First-principles data

Formula & Space group & Functional & Remark & Result \\
\hline
BiSeI (bismuth selenoiodide) & Pnma, orthorhombic & r2SCAN+D3 & - & unit cell volume 398.9 Å³; number of formula units Z 4 \\
Li2AgPaSe4 & P2/m & r2SCAN & - & unit cell volume (Z = 1) 179.1 Å³ \\
GeSb₂Se₄ & I4̄m2, tetragonal & LDA & - & unit cell volume (14 atoms) 349.0 Å³ \\
AcSn5 & P6/mmm & r2SCAN & - & unit cell volume (6 atoms) 174.1 Å³ \\
Ni₅PtB₆ & Cm, monoclinic & r2SCAN+rVV10 & - & unit cell volume (Z = 2) 218.8 Å³ \\
LiSr₂ReO₆ & I4/m, tetragonal & r2SCAN & - & unit cell volume 243.6 Å³; number of formula units Z 2; volume per atom 12.18 Å³ \\
ordered Rb₀.₅K₀.₅GeH₃ & Pm, monoclinic & HSE06 & - & unit cell volume 184.4 Å³; number of atoms in the cell 10 \\
SbTaSe₄ & Cm, monoclinic & LDA & - & unit cell volume 284.7 Å³; number of atoms in the cell 12 \\
HfSn₂GeO₈ & Immm, orthorhombic & PET-MAD-S 1.6+D3(BJ) (machine-learned potential) & - & unit cell volume (24 atoms) 274.8 Å³; volume per atom 11.45 Å³ \\
Rb₂Zn₃PuF₁₂ & C2/m, monoclinic & r2SCAN+U & - & unit cell volume 535.0 Å³; number of atoms in the cell 36 \\
MnZn₂Al₆ & P6̄2c, hexagonal & BEEF-vdW & doubtful & unit cell volume (18 atoms) 271.8 Å³ \\
Ba3CuBeO5 & P21/m & r2SCAN & - & unit cell volume 360.2 Å³; number of formula units Z 2 \\
Li₂AgPd & Fm3̄m, cubic & LDA & - & unit cell volume 207.4 Å³; number of formula units Z 4; volume per atom 12.96 Å³ \\
ordered AsSbSe₀.₅Te₂.₅ & Pm, monoclinic & PET-MAD-S 1.6 (machine-learned potential) & - & unit cell volume (10 atoms) 308.0 Å³ \\
Cd7Zn2(OH)Se2S6Cl & P21/m & HSE06+D3 & - & unit cell volume 897.2 Å³; number of atoms in the cell 40 \\
sulvanite-type copper tantalum selenide & - & r2SCAN & - & unit cell volume (8 atoms) 182.1 Å³; volume per atom 22.76 Å³ \\
WRuCuNi & Pmmm, orthorhombic & HSEsol & - & unit cell volume (Z = 1) 49.83 Å³ \\
NiAs-type PtSn & - & PBEsol & - & unit cell volume 80.14 Å³; number of atoms in the cell 4; volume per atom 20.04 Å³ \\
InGaAlSb3 & P3m1 & PET-MAD-S 1.6 (machine-learned potential) & - & unit cell volume (6 atoms) 186.7 Å³ \\
AsCl5 & I41/amd & r2SCAN+D3 & - & unit cell volume (Z = 4) 711.4 Å³ \\
CsCl-type IrGa & Pm-3m & rSCAN & - & unit cell volume (Z = 1) 27.70 Å³ \\
normal spinel magnesium gallate & - & HSE06 & - & unit cell volume 579.6 Å³; number of atoms in the cell 56 \\
SrSc₁₅Ge₃₂ & Cm, monoclinic & r2SCAN & - & unit cell volume (96 atoms) 1809 Å³; volume per atom 18.84 Å³ \\
La₂CoAg & P2₁/m, monoclinic & r2SCAN+rVV10 & - & unit cell volume 202.2 Å³; number of formula units Z 2 \\
Ba(N₃)I & P2₁/m, monoclinic & r2SCAN & - & unit cell volume (10 atoms) 231.2 Å³ \\
Zr₂TiN₄ & C2/m, monoclinic & r2SCAN & - & unit cell volume 671.4 Å³; number of formula units Z 8 \\
BaCa₄Au₄ & P4₂/n, tetragonal & r2SCAN & - & unit cell volume 568.6 Å³; number of atoms in the cell 18 \\
CuAu-ordered GaSb₀.₅As₀.₅ & P4̄m2, tetragonal & PBEsol & - & unit cell volume (4 atoms) 103.0 Å³; volume per atom 25.75 Å³ \\
CaZn₂Ti₈O₁₉ & P1, triclinic & r2SCAN & - & unit cell volume (60 atoms) 651.6 Å³ \\
YPd₅Al₂ & I4/mmm, tetragonal & PBEsol & - & unit cell volume 246.4 Å³; number of atoms in the cell 16; volume per atom 15.40 Å³ \\
Hf₂Ti₃N₅ & R3̄m, rhombohedral & PET-OMat-S (machine-learned potential) & - & unit cell volume (hexagonal axes) 313.9 Å³; number of formula units Z 3; volume per atom 10.46 Å³ \\
Li3Mg2ZnAs3 & I-4m2 & r2SCAN & - & unit cell volume 336.6 Å³; number of formula units Z 2 \\